Compound; Symmetry; Functional; Remark; Magnetic moment per formula unit [μB]
Co5Ga3; Cmmm, #65; r2SCAN meta-GGA; -; 6.06
Ni6SiSe4; I4/mmm, #139; r2SCAN+rVV10; the magnetic order is undecided; 0.00